First-principles data

- IrSc6Te2 (P-62m, hexagonal): r²SCAN cell volume V (Z = 1) 199.2 Å³, volume per atom 22.13 Å³